First-principles data

formula; symmetry; method; result
TaNbAl10; P312, trigonal; rev-vdW-DF2; "cell volume V 194.9 Å³; number of formula units Z 1"
hexagonal Ni2In; P63/mmc; DFT (r2SCAN); "unit cell volume (Z = 2) 81.60 Å³; volume per atom 13.60 Å³"
MgHgZnTe3; Cm; hybrid DFT (HSE06); conventional cell volume (Z = 2) 391.2 Å³
zinc-blende BeS; F-43m, cubic; DFT (PBEsol); unit cell volume (Z = 4) 113.2 Å³
BaPbHf2O6; Fm-3m, cubic; DFT (r2SCAN); "volume of the conventional unit cell (40 atoms) 573.8 Å³; volume per atom 14.34 Å³"
BaTeS2; P4mm, tetragonal; hybrid DFT (HSE06); "conventional cell volume 113.5 Å³; number of formula units Z 1"
LuScPt2In; Imm2, orthorhombic; DFT (r2SCAN); conventional cell volume (Z = 2) 201.5 Å³
MgZnSiO4; Cmc2_1, orthorhombic; LC-ωPBE; "volume of the conventional unit cell (28 atoms) 244.6 Å³; volume per atom 8.737 Å³"
LiAg5In2Al4Se12; I-4, tetragonal; DFT (r2SCAN); "unit cell volume 1224 Å³; number of atoms in the cell 48"
ZnSiO3; C2/m, monoclinic; DFT (r2SCAN); cell volume V (20 atoms) 188.8 Å³
Zr2TiSe6; P-3m1, trigonal; MACE-MPA-0 (machine-learned potential); "cell volume V 193.8 Å³; number of atoms in the cell 9; volume per atom 21.53 Å³"
Fe3Co7; Cmmm, orthorhombic; DFT (r2SCAN); volume of the conventional unit cell (20 atoms) 224.8 Å³
Pd3Co3Ni; I4mm, tetragonal; EAM (force field); "unit-cell volume 179.7 Å³; number of formula units Z 2; volume per atom 12.84 Å³"
Hf2SiN4; Fddd, orthorhombic; DFT (r2SCAN); "cell volume V 654.1 Å³; number of formula units Z 8"
Ba3FeBi2O9; P-3m1, trigonal; DFT (PBEsol); volume of the conventional unit cell (15 atoms) 221.1 Å³
In2PAs; I-42d, tetragonal; DFT (PBEsol); cell volume V (16 atoms) 427.7 Å³